DFT results

Formula	Space group	Case	Functional	Result
TlMgVO₄	R3	-	HSE06	calculated energy gap 4.4 eV
MoNi4	I4/m	-	r²SCAN	theoretical density 9.70 g/cm^3; decomposition energy (negative if stable) 6 meV/atom; atomization energy per atom 4.89 eV per atom; density of states at the Fermi energy 1.06 per eV per atom
Tl₅TeI₃	P1	-	r2SCAN+rVV10	ΔEf -0.5 eV per atom
LiTaMoO₆	P2₁/c	gap: G0W0, wavelength: 285, thickness: 500	r²SCAN	calculated Kane parameter Ep for the transition across the lowest direct bandgap 0.33 eV